| formula | space group | system | theory | result | measured |
|---|---|---|---|---|---|
| NaSr3RuO6 | R-3c | - | r2SCAN | mean on site force constant (Na) 81 N/m; mean on site force constant (Sr) 122 N/m; mean on site force constant (Ru) 553 N/m; mean on site force constant (O) 158 N/m | - |
| bcc V(100) grown on tetragonal Sr4As2O(001) | - | - | r2SCAN+rVV10 | shortest distance across 2.64 Å; interface dipole 1.74 eV | - |
| ordered CdTe0.8S0.2 | R3m, rhombohedral | - | r2SCAN+rVV10 | electron density of states mass 0.12 m_e; effective density of conduction states at 300 K 1e+18 per cm³; distance to the next conduction band 1.19 eV; hole mass 0.74 m_e; hole density of states mass 1.4 m_e; effective density of valence states at 300 K 4.3e+19 per cm³ | - |
| ordered Mg0.5Cd0.5SnAs2 | I-4, tetragonal | - | r2SCAN | bulk modulus 54 GPa | - |
| As2EuLiO7 | P1, triclinic | - | r2SCAN | energy above hull 71 meV/atom; cohesive energy 4.64 eV/atom; density 4.39 g/cm³ | - |
| SnSr6Zn2 | Immm, orthorhombic | - | r2SCAN | magnetic moment 0.00 μB/atom | - |
| Ba2O3Zn | C2/c, monoclinic | conduction-band electrons | r2SCAN + SOC | highest power factor over relaxation time (300 K) 5.4 ×10¹⁰ W/(m K² s); highest power factor over relaxation time (600 K) 16 ×10¹⁰ W/(m K² s); highest power factor over relaxation time (900 K) 27 ×10¹⁰ W/(m K² s) | - |
| Cr2MnSe4 | Fd-3m, cubic | - | r2SCAN | mean Bader basin volume (Mn) 15.4 Å³; mean Bader basin volume (Cr) 10.9 Å³; mean Bader basin volume (Se) 28.6 Å³ | - |
| ordered In0.25Ga0.5Al0.25Sb | Aem2, orthorhombic | - | PBEsol+D3 | calculated band gap 0.15 eV | - |
| AsGe3P2 | C2/m, monoclinic | - | r2SCAN | magnetic moment 0.00 μB/atom | - |
| Sr3SbBO3 | P63/mmc | Sb on O's site | HSE06 | transition level above valence band (+3/+2) 0.24 eV; transition level below conduction band (+3/+2) 2.68 eV; transition level above valence band (+2/+1) 0.64 eV; transition level below conduction band (+2/+1) 2.28 eV; transition level above valence band (+1/0) 1.85 eV; transition level below conduction band (+1/0) 1.07 eV | - |
| tetragonal barium titanium oxide | P4mm, tetragonal | - | r2SCAN | energy above hull 0.0 meV/atom; cohesive energy 6.46 eV/atom; density 5.97 g/cm³ | density = 6.02 g/cm³ (300 K) |
| In4MgS7 | P-3m1, trigonal | - | r2SCAN+rVV10 shifted to the HSE06 gap | calculated onset above band gap 0.44 eV; onset of direct absorption at 10 per μm 3.27 eV; direct absorption at 589 nm 0.68 per μm; efficiency of an ideal solar cell 0.5 μm thick by direct absorption 14.8 % | - |
| cubic LiI(100) on a pyrite-type RuSe2(100) substrate | - | - | r2SCAN+rVV10 with HSE06 band edges | valence offset (film less substrate) -1.44 eV; conduction offset (film less substrate) 2.30 eV | - |
| Fr2O12Po3Ta | R-3m, rhombohedral | - | r2SCAN | field gradient Vzz (Fr) -0.88 ×10²¹ V/m²; field gradient's asymmetry (Fr) 0.00; field gradient Vzz (Ta) -5.43 ×10²¹ V/m²; field gradient's asymmetry (Ta) 0.00; quadrupole coupling size (Ta) 416 MHz; highest NQR line (Ta) 89.2 MHz | - |
| UFeGa5 | P4/mmm | - | r2SCAN | electrons per atom (filled shells, U 6d) 3.2; band centre from the Fermi level (filled shells, U 6d) -3.26 eV; electrons per atom (filled shells, U 5f) 2.9; band centre from the Fermi level (filled shells, U 5f) -0.84 eV; electrons per atom (filled shells, Fe 3d) 6.8; band centre from the Fermi level (filled shells, Fe 3d) -2.40 eV | - |